1. rhodium bismuth selenide (Rh3Bi2Se2) (space group No. 12): r²SCAN electronic density of states near the Fermi level (within about 0.4 eV) 0.471 states/eV per atom